Simulation summary

- AuS (Fm-3m): PW91 conventional cell volume 147.9 Å³, number of formula units Z 4
- orthorhombic O8Si3Zr (Fmm2, no. 42): GGA-PBE unit cell volume 1003 Å³, number of formula units Z 4
- monoclinic Bi2Sb2SeTe5 (Pm, no. 6): r2SCAN+D3(BJ) unit cell volume 329.9 Å³, number of formula units Z 1
- tetragonal CN2Nb2V (I4mm, no. 107): r²SCAN volume of the conventional unit cell (Z = 2) 126.1 Å³, volume per atom 10.51 Å³
- orthorhombic Gd4MnNaO8 (Cmmm, no. 65): PBE+U unit cell volume (28 atoms) 367.6 Å³, volume per atom 13.13 Å³
- tetragonal Au3Mg2Y2Zn (I4mm, no. 107): HSE conventional cell volume (16 atoms) 329.0 Å³
- tetragonal AgAlMg2Te4 (I-4, no. 82): r²SCAN volume of the unit cell 516.3 Å³, number of formula units Z 2
- L12 Ir3Ta: DFT-LDA volume of the unit cell (4 atoms) 57.36 Å³, volume per atom 14.34 Å³